First-principles data

Ru2AlSi [P4/mmm], 2 + 2 superlattice
functional: DFT-r2SCAN
E_f: -0.74 eV atom⁻¹

BC₂Sc₂ [I4/mmm]
functional: MACE-MPA-0 (machine-learned potential)
E_f: -0.63 eV atom⁻¹